DFT results

r2SCAN+U gives KFePtO4 [P2/m] a total spin moment of 0.00 μB/formula unit.
DFT-LDA gives CrTaNbN3 [P3m1] (remark: another spin order may be lower) a total spin moment of 1.99 μB/formula unit.